Calculated properties

We ran r2SCAN on VNi5Zn4 in P4/mmm and found that its energy above hull is 10 meV/atom, its cohesive energy is 3.62 eV/atom, its states at Fermi level is 0.49 per eV per atom, its unenhanced Sommerfeld coefficient is 11.5 mJ/(mol K²) and its density is 8.69 g/cm³. We ran r2SCAN on Ca3GaGe3 in Imm2 and found that its energy above hull is 33 meV/atom, its cohesive energy is 3.63 eV/atom, its states at Fermi level is 0.35 per eV per atom, its unenhanced Sommerfeld coefficient is 5.81 mJ/(mol K²) and its density is 4.06 g/cm³. We ran r2SCAN on Sc3RuAl3Ge2 in P-62m and found that its energy above hull is 0.0 meV/atom, its cohesive energy is 4.95 eV/atom, its states at Fermi level is 0.23 per eV per atom, its unenhanced Sommerfeld coefficient is 4.86 mJ/(mol K²) and its density is 4.90 g/cm³. We ran r2SCAN on L10 VRh and found that its energy above hull is 43 meV/atom, its cohesive energy is 5.46 eV/atom, its states at Fermi level is 1.04 per eV per atom, its unenhanced Sommerfeld coefficient is 4.90 mJ/(mol K²) and its density is 9.53 g/cm³. When SrY2Al9 in R-3m, No. 166 is calculated with r2SCAN, the energy above hull is 43 meV/atom, the cohesive energy is 3.90 eV/atom, the states at Fermi level is 0.36 per eV per atom, the unenhanced Sommerfeld coefficient is 10.1 mJ/(mol K²) and the density is 3.48 g/cm³. We ran r2SCAN on CoIr7 in Fm-3m, No. 225 and found that its energy above hull is 1 meV/atom, its cohesive energy is 6.82 eV/atom, its states at Fermi level is 0.76 per eV per atom, its unenhanced Sommerfeld coefficient is 14.32 mJ/(mol K²), its density is 20.9 g/cm³ and its formation energy with spin-orbit coupling is -0.007 eV/atom. We ran r2SCAN on CaAg2AlS4 in I-42m and found that its energy above hull is 70 meV/atom, its cohesive energy is 3.93 eV/atom, its states at Fermi level is 0.39 per eV per atom, its unenhanced Sommerfeld coefficient is 7.36 mJ/(mol K²) and its density is 4.10 g/cm³. We ran r2SCAN on PrCd2 in P6/mmm and found that its energy above hull is 0.0 meV/atom, its states at Fermi level is 0.79 per eV per atom, its unenhanced Sommerfeld coefficient is 5.58 mJ/(mol K²) and its density is 7.76 g/cm³. When Y3RhGa5 in P-62m is calculated with r2SCAN, the energy above hull is 0.0 meV/atom, the cohesive energy is 4.40 eV/atom, the states at Fermi level is 0.29 per eV per atom, the unenhanced Sommerfeld coefficient is 6.03 mJ/(mol K²) and the density is 6.75 g/cm³. We ran r2SCAN on YAgSn in P63mc, No. 186 and found that its energy above hull is 0.0 meV/atom, its cohesive energy is 4.08 eV/atom, its states at Fermi level is 0.13 per eV per atom, its unenhanced Sommerfeld coefficient is 0.87 mJ/(mol K²), its density is 7.34 g/cm³ and its formation energy with spin-orbit coupling is -0.668 eV/atom. When MnPd4Pt in P2/m, No. 10 is calculated with r2SCAN, the energy above hull is 28 meV/atom, the cohesive energy is 4.49 eV/atom, the states at Fermi level is 1.14 per eV per atom, the unenhanced Sommerfeld coefficient is 16.14 mJ/(mol K²), the density is 12.54 g/cm³ and the formation energy with spin-orbit coupling is -0.263 eV/atom. We ran r2SCAN on V12WGe3 in Pmmm and found that its energy above hull is 10 meV/atom, its cohesive energy is 5.02 eV/atom, its states at Fermi level is 0.99 per eV per atom, its unenhanced Sommerfeld coefficient is 37.4 mJ/(mol K²), its density is 7.80 g/cm³ and its formation energy with spin-orbit coupling is -0.291 eV/atom. We ran r2SCAN on Li3Pu3TaS8 in R-3m, No. 166 and found that its energy above hull is 62 meV/atom, its cohesive energy is 4.81 eV/atom, its states at Fermi level is 0.48 per eV per atom, its unenhanced Sommerfeld coefficient is 16.9 mJ/(mol K²), its density is 6.04 g/cm³ and its formation energy with spin-orbit coupling is -1.719 eV/atom. We ran r2SCAN on La2Rh4GaSn3 in P-4m2, No. 115 and found that its energy above hull is 26 meV/atom, its cohesive energy is 5.04 eV/atom, its states at Fermi level is 0.68 per eV per atom, its unenhanced Sommerfeld coefficient is 16.0 mJ/(mol K²), its density is 8.75 g/cm³ and its formation energy with spin-orbit coupling is -0.810 eV/atom. We ran r2SCAN on La10Ga3As3 in P-62m, No. 189 and found that its energy above hull is 86 meV/atom, its cohesive energy is 4.41 eV/atom, its states at Fermi level is 0.81 per eV per atom, its unenhanced Sommerfeld coefficient is 30.4 mJ/(mol K²) and its density is 6.27 g/cm³. We ran r2SCAN on SrMn3Ge2 in P63/mmc, No. 194 and found that its energy above hull is 58 meV/atom, its cohesive energy is 3.58 eV/atom, its states at Fermi level is 0.34 per eV per atom, its unenhanced Sommerfeld coefficient is 4.80 mJ/(mol K²) and its density is 5.50 g/cm³. When YAlSn in I41md, No. 109 is calculated with r2SCAN, the energy above hull is 136 meV/atom, the cohesive energy is 4.13 eV/atom, the states at Fermi level is 0.14 per eV per atom, the unenhanced Sommerfeld coefficient is 0.96 mJ/(mol K²), the density is 5.33 g/cm³ and the formation energy with spin-orbit coupling is -0.476 eV/atom. When Ni2Pt6Al in P42/mnm, No. 136 is calculated with r2SCAN, the energy above hull is 11 meV/atom, the cohesive energy is 5.61 eV/atom, the states at Fermi level is 0.64 per eV per atom, the unenhanced Sommerfeld coefficient is 13.68 mJ/(mol K²), the density is 17.27 g/cm³ and the formation energy with spin-orbit coupling is -0.372 eV/atom. We ran r2SCAN on YPd8Au2 in C2/m and found that its energy above hull is 12 meV/atom, its cohesive energy is 4.34 eV/atom, its states at Fermi level is 0.65 per eV per atom, its unenhanced Sommerfeld coefficient is 16.9 mJ/(mol K²), its density is 12.43 g/cm³ and its formation energy with spin-orbit coupling is -0.368 eV/atom. We ran r2SCAN on Y2PdZn3Ga4 in P-4m2, No. 115 and found that its energy above hull is 40 meV/atom, its cohesive energy is 3.39 eV/atom, its states at Fermi level is 0.36 per eV per atom, its unenhanced Sommerfeld coefficient is 8.5 mJ/(mol K²) and its density is 7.00 g/cm³. When CaScIrO6 in P-31c, No. 163 is calculated with r2SCAN, the energy above hull is 92 meV/atom, the cohesive energy is 5.44 eV/atom, the states at Fermi level is 0.45 per eV per atom, the unenhanced Sommerfeld coefficient is 9.54 mJ/(mol K²), the density is 5.28 g/cm³ and the formation energy with spin-orbit coupling is -2.091 eV/atom. We ran r2SCAN on MgPd3Au2 in P-62m, No. 189 and found that its energy above hull is 53 meV/atom, its cohesive energy is 3.84 eV/atom, its states at Fermi level is 0.36 per eV per atom, its unenhanced Sommerfeld coefficient is 5.10 mJ/(mol K²), its density is 12.76 g/cm³ and its formation energy with spin-orbit coupling is -0.365 eV/atom. When Y2Mg2Cu3 in C2/m is calculated with r2SCAN, the energy above hull is 95 meV/atom, the cohesive energy is 3.45 eV/atom, the states at Fermi level is 0.50 per eV per atom, the unenhanced Sommerfeld coefficient is 8.26 mJ/(mol K²) and the density is 4.88 g/cm³. We ran r2SCAN on Mg6Pt5Au in Cmmm, No. 65 and found that its energy above hull is 10 meV/atom, its cohesive energy is 4.36 eV/atom, its states at Fermi level is 0.22 per eV per atom, its unenhanced Sommerfeld coefficient is 6.2 mJ/(mol K²), its density is 11.59 g/cm³ and its formation energy with spin-orbit coupling is -0.824 eV/atom.